{"formula": "Nb3Mo5", "sg": "Fmmm", "xc": "PET-MAD-S 1.6 (machine-learned potential)", "unit cell volume (32 atoms) [Å³]": 528.4, "volume per atom [Å³]": 16.51}
{"formula": "In2GeS", "sg": "I-42d", "xc": "HSE06+D3", "unit cell volume [Å³]": 427.7, "number of formula units Z": 4}
{"formula": "Li3Sc6Ag5Si4", "sg": "P-62m", "xc": "r2SCAN meta-GGA", "unit-cell volume [Å³]": 322.6, "number of atoms in the cell": 18}
{"formula": "MnP-type PtGe", "xc": "r2SCAN meta-GGA", "volume of the conventional unit cell (Z = 4) [Å³]": 131.4, "volume per atom [Å³]": 16.43}
{"formula": "ordered Zr0.75Ti0.25", "sg": "Pm-3m", "xc": "DFT (PBEsol)", "cell volume V [Å³]": 83.47, "number of atoms in the cell": 4}
{"formula": "YRh3Si2", "sg": "P6/mmm", "xc": "DFT (PBEsol)", "volume of the conventional unit cell [Å³]": 94.57, "number of formula units Z": 1, "volume per atom [Å³]": 15.76}
{"formula": "Cu3PSe4", "sg": "I-42m", "xc": "HSE06 hybrid DFT", "volume of the unit cell [Å³]": 333.0, "number of atoms in the cell": 16, "volume per atom [Å³]": 20.81}
{"formula": "Ga2AlAs2Sb", "sg": "Imm2", "xc": "r2SCAN meta-GGA", "volume of the unit cell (12 atoms) [Å³]": 298.1, "volume per atom [Å³]": 24.84}